TiNi2Al3 [P-3m1], on the lattice of CoNi2Al3
functional: r²SCAN
resistivity times mean free path, ρλ (along c): 8.612 10⁻¹⁶ Ω m²